Sc10O6Se9 in P-1; r2SCAN+rVV10; unit cell volume 892.0 Å³; number of formula units Z 2; volume per atom 17.84 Å³